Computed values

According to HSE06, CaZnO2 in R-3m, #166 has a cell volume (hexagonal axes, Z = 3) of 195.4 Å³. At the r2SCAN level, La2CuAu2Al5 in Ibam, #72 shows a cell volume (Z = 4) of 812.4 Å³. According to optB86b-vdW, InAlSe2 in I4/mcm, #140 has a cell volume (16 atoms) of 407.0 Å³. At the r2SCAN level, La6ZnIn5 in Cmmm, #65 shows a cell volume (24 atoms) of 730.1 Å³ and a volume per atom of 30.42 Å³. At the revPBE level, ZrTaCN in P3m1, #156 shows a cell volume (4 atoms) of 47.12 Å³. At the PBEsol level, Zr3O in P6222, #180 shows a cell volume of 209.2 Å³ and a number of atoms in the cell of 12. According to HSE06+D3, AlGaS3 in R3m, #160 has a cell volume (hexagonal axes, Z = 3) of 278.9 Å³ and a volume per atom of 18.59 Å³. According to r2SCAN, α-NaNH2 has a cell volume (64 atoms) of 720.6 Å³ and a volume per atom of 11.26 Å³.